Calculated properties

PET-OMat-S (machine-learned potential) run on Ag4In3Sn in Pmm2 finished: cell volume (8 atoms) = 176.3 Å³
vdW-DF-cx run on NbTiAl10 in P312 finished: unit cell volume (12 atoms) = 193.8 Å³
r2SCAN run on HgMn3STe3 in Amm2 (remark: not the ground state) finished: unit cell volume (16 atoms) = 486.6 Å³
r2SCAN run on Ti2CuSi4 in Cmcm finished: unit cell volume (Z = 4) = 387.8 Å³